{"compound": "Ag2Ru2O7", "space_group": "Fd-3m, #227", "method": "DFT-r2SCAN", "energy above hull [meV/atom]": 0.0, "cohesive energy [eV/atom]": 4.21, "states at Fermi level [per eV per atom]": 0.30, "unenhanced Sommerfeld coefficient [mJ/(mol K²)]": 7.7, "density [g/cm³]": 6.86}
{"compound": "LaEuPd4Si4", "space_group": "P4/mmm, #123", "method": "DFT-r2SCAN", "energy above hull [meV/atom]": 2, "cohesive energy [eV/atom]": 5.02, "states at Fermi level [per eV per atom]": 0.64, "unenhanced Sommerfeld coefficient [mJ/(mol K²)]": 15.0, "density [g/cm³]": 7.63}
{"compound": "Fe6Ni5Zn", "space_group": "Cmmm, #65", "method": "DFT-r2SCAN", "energy above hull [meV/atom]": 35, "cohesive energy [eV/atom]": 4.48, "states at Fermi level [per eV per atom]": 0.60, "unenhanced Sommerfeld coefficient [mJ/(mol K²)]": 17.0, "density [g/cm³]": 8.43}
{"compound": "Nb2Ru2In", "space_group": "Cmcm, #63", "method": "DFT-r2SCAN", "energy above hull [meV/atom]": 57, "cohesive energy [eV/atom]": 5.83, "states at Fermi level [per eV per atom]": 0.26, "unenhanced Sommerfeld coefficient [mJ/(mol K²)]": 3.05, "density [g/cm³]": 10.16}
{"compound": "La2Zn2In3", "space_group": "Cmcm", "method": "DFT-r2SCAN", "energy above hull [meV/atom]": 44, "cohesive energy [eV/atom]": 3.11, "states at Fermi level [per eV per atom]": 0.30, "unenhanced Sommerfeld coefficient [mJ/(mol K²)]": 4.90, "density [g/cm³]": 6.96}
{"compound": "Y3Pd4P4", "space_group": "Immm", "method": "DFT-r2SCAN", "energy above hull [meV/atom]": 67, "cohesive energy [eV/atom]": 5.04, "states at Fermi level [per eV per atom]": 0.39, "unenhanced Sommerfeld coefficient [mJ/(mol K²)]": 10.1, "density [g/cm³]": 7.09}
{"compound": "La2Pd2Bi", "space_group": "P4/mbm", "method": "r²SCAN+rVV10", "energy above hull [meV/atom]": 61, "cohesive energy [eV/atom]": 4.95, "states at Fermi level [per eV per atom]": 0.71, "unenhanced Sommerfeld coefficient [mJ/(mol K²)]": 8.40, "density [g/cm³]": 9.27, "formation energy with spin-orbit coupling [eV/atom]": -0.955}
{"compound": "Mg3Ni2Ga", "space_group": "Fd-3m, #227", "method": "DFT-r2SCAN", "energy above hull [meV/atom]": 0.0, "cohesive energy [eV/atom]": 3.18, "states at Fermi level [per eV per atom]": 0.42, "unenhanced Sommerfeld coefficient [mJ/(mol K²)]": 5.88, "density [g/cm³]": 4.65}
{"compound": "Fe3Co2Al3", "space_group": "R3m", "method": "DFT-r2SCAN", "energy above hull [meV/atom]": 112, "cohesive energy [eV/atom]": 4.53, "states at Fermi level [per eV per atom]": 0.31, "unenhanced Sommerfeld coefficient [mJ/(mol K²)]": 5.84, "density [g/cm³]": 6.58}
{"compound": "Hf2GaBi3", "space_group": "P-4m2", "method": "DFT-r2SCAN", "energy above hull [meV/atom]": 85, "cohesive energy [eV/atom]": 3.94, "states at Fermi level [per eV per atom]": 0.41, "unenhanced Sommerfeld coefficient [mJ/(mol K²)]": 5.76, "density [g/cm³]": 12.11, "formation energy with spin-orbit coupling [eV/atom]": -0.190}
{"compound": "Y3Co2Ge3", "space_group": "Cmcm", "method": "DFT-r2SCAN", "energy above hull [meV/atom]": 11, "cohesive energy [eV/atom]": 4.91, "states at Fermi level [per eV per atom]": 0.32, "unenhanced Sommerfeld coefficient [mJ/(mol K²)]": 6.08, "density [g/cm³]": 6.54}
{"compound": "Ba2RhIn", "space_group": "Amm2, #38", "method": "DFT-r2SCAN", "energy above hull [meV/atom]": 60, "cohesive energy [eV/atom]": 3.35, "states at Fermi level [per eV per atom]": 0.49, "unenhanced Sommerfeld coefficient [mJ/(mol K²)]": 4.64, "density [g/cm³]": 5.63}
{"compound": "Sc4Rh2PdIn", "space_group": "R-3m, #166", "method": "DFT-r2SCAN", "energy above hull [meV/atom]": 88, "cohesive energy [eV/atom]": 5.01, "states at Fermi level [per eV per atom]": 0.54, "unenhanced Sommerfeld coefficient [mJ/(mol K²)]": 10.16, "density [g/cm³]": 6.88}
{"compound": "YMg2Au2", "space_group": "P2_1/m, #11", "method": "DFT-r2SCAN", "energy above hull [meV/atom]": 57, "cohesive energy [eV/atom]": 3.52, "states at Fermi level [per eV per atom]": 0.42, "unenhanced Sommerfeld coefficient [mJ/(mol K²)]": 4.95, "density [g/cm³]": 8.40, "formation energy with spin-orbit coupling [eV/atom]": -0.666}
{"compound": "Zr3RhO", "space_group": "Cmcm, #63", "method": "DFT-r2SCAN", "energy above hull [meV/atom]": 0.0, "cohesive energy [eV/atom]": 6.62, "states at Fermi level [per eV per atom]": 0.46, "unenhanced Sommerfeld coefficient [mJ/(mol K²)]": 5.45, "density [g/cm³]": 7.76}
{"compound": "AuGe2S2", "space_group": "C2/m", "method": "r²SCAN+rVV10", "energy above hull [meV/atom]": 54, "cohesive energy [eV/atom]": 3.80, "states at Fermi level [per eV per atom]": 0.28, "unenhanced Sommerfeld coefficient [mJ/(mol K²)]": 3.25, "density [g/cm³]": 6.42, "formation energy with spin-orbit coupling [eV/atom]": -0.188}